With r2SCAN, we obtain for ZrPbO3 in R-3c an electron mass (in the ab plane) of 0.46 m_e and an electron mass (along c) of 0.41 m_e.
With r2SCAN+rVV10, we obtain for SrGe2Br6 in P2_1/c an electron mass (at 4° from a) of 0.89 m_e, an electron mass (along b) of 0.90 m_e and an electron mass (at 4° from the normal to the ab plane) of 5.8 m_e.
With r2SCAN, we obtain for GaPm2SbO7 in Imma an electron mass (along a) of 0.35 m_e, an electron mass (along c) of 0.38 m_e and an electron mass (along b) of 0.39 m_e.
With r2SCAN+rVV10, we obtain for HgAg2Cs2Cl6 in R-3m an electron mass (in the ab plane) of 0.24 m_e and an electron mass (along c) of 0.30 m_e.
With r2SCAN, we obtain for RuO5P in C2/c an electron mass (at 13° from the normal to the ab plane) of 1.2 m_e, an electron mass (along b) of 2.1 m_e and an electron mass (at 13° from a) of 2.5 m_e.
Calculations on BaSrMgAs2 in Cmc21 with r2SCAN+rVV10 yield an electron mass (along a) of 0.26 m_e, an electron mass (along c) of 0.87 m_e and an electron mass (along b) of 0.87 m_e.
Calculations on Pb2Al2Si2O9 in Pbcn with r2SCAN yield an electron mass (along c) of 0.50 m_e, an electron mass (along b) of 0.83 m_e and an electron mass (along a) of 0.99 m_e.
Calculations on IrLiCs3O4 in C2/c with r2SCAN yield an electron mass (at 21° from the normal to the ab plane) of 17 m_e, an electron mass (along b) of 19 m_e and an electron mass (at 5° from [10−1]) of 31 m_e.